Compound; Symmetry; Functional; Reflectance (450 nm) [%]; Reflectance (550 nm) [%]; Reflectance (633 nm) [%]; Reflectance (650 nm) [%]
Hf3Cu2Al3; Cmcm, orthorhombic; r2SCAN; 38; 50; 54; 54